Computed values

compound & symmetry & theory & result \\
\hline
orthorhombic BaLaAlO$_4$ & P2$_1$2$_1$2$_1$, no. 19 & HSE & conventional cell volume 416.4 Å³; number of formula units Z 4 \\
tetragonal K$_2$CdSiO$_4$ & I$\bar{4}$, no. 82 & DFT-LDA & conventional cell volume 240.4 Å³; number of atoms in the cell 16; volume per atom 15.02 Å³ \\
orthorhombic Ti$_6$W$_5$Ru & Immm, no. 71 & SevenNet-l3i5 (machine-learned potential) & conventional cell volume 378.3 Å³; number of atoms in the cell 24 \\
cubic Ba$_2$TiSnO$_6$ & Fm$\bar{3}$m, no. 225 & MACE-MPA-0+D3(BJ) (machine-learned potential) & conventional cell volume 539.8 Å³; number of formula units Z 4; volume per atom 13.49 Å³ \\